r2SCAN+rVV10 gives Sr6As2PSe (space group P21/c) a states at the Fermi level per eV per atom of its element (Sr 4d) of 0.24, a states at the Fermi level per eV per atom of its element (As 4s) of 0.010, a states at the Fermi level per eV per atom of its element (As 4p) of 0.062, a states at the Fermi level per eV per atom of its element (P 3p) of 0.038 and a states at the Fermi level per eV per atom of its element (Se 4p) of 0.022. r2SCAN gives NbMnPd4 (space group C2/m) a states at the Fermi level per eV per atom of its element (Nb 4d) of 1.14, a states at the Fermi level per eV per atom of its element (Mn 3d) of 0.26 and a states at the Fermi level per eV per atom of its element (Pd 4d) of 0.27.